Computed values

Mn2AlSi (I4mm) by DFT-r2SCAN => unit cell volume (8 atoms) 101.8 Å³
Sc2MgHf6 (C2/m) by DFT-r2SCAN => unit cell volume (Z = 4) 811.8 Å³
stannite Cu2HgGeS4 (#121) by DFT-r2SCAN => volume of the unit cell (16 atoms) 318.2 Å³
GdAg2RhC16N12 (#6) by r2SCAN+rVV10 => unit cell volume 492.2 Å³, number of atoms in the cell 32
Cd4SSeTe2 (Pmm2) by DFT-PBE => volume of the conventional unit cell 204.6 Å³, number of formula units Z 1
CdHgSTe (#8) by r2SCAN+D4 => cell volume V 240.5 Å³, number of atoms in the cell 8
Ge5SSe2Te2 (Cm) by MACE-MPA-0 (machine-learned potential) => volume of the unit cell (20 atoms) 505.8 Å³
Ga4AlSb2As3 (Cm) by DFT-r2SCAN => cell volume 502.5 Å³, number of formula units Z 2
HfSi4CGe4 (#160) by DFT (LDA) => cell volume (hexagonal axes, Z = 3) 567.5 Å³, volume per atom 18.92 Å³
NbSeBr (#115) by r2SCAN+rVV10 => volume of the unit cell (24 atoms) 570.7 Å³, volume per atom 23.78 Å³
Nb4MoC2N3 (#187) by DFT-HSE06 => volume of the conventional unit cell (Z = 1) 106.7 Å³, volume per atom 10.67 Å³
NbRu2Al (P4/mmm) by DFT-r2SCAN => cell volume (4 atoms) 58.34 Å³, volume per atom 14.59 Å³
W2Al (#140) by DFT-HSE06 => unit cell volume (12 atoms) 181.8 Å³
AlGa2BN4 (#6) by MACE-MPA-0 (machine-learned potential) => unit cell volume 78.70 Å³, number of formula units Z 1
Y2Pd2CdHgGe4 (C222) by optPBE-vdW => volume of the conventional unit cell (20 atoms) 406.4 Å³, volume per atom 20.32 Å³
BaSrNb2O6 (#225) by TM => cell volume (40 atoms) 540.1 Å³, volume per atom 13.50 Å³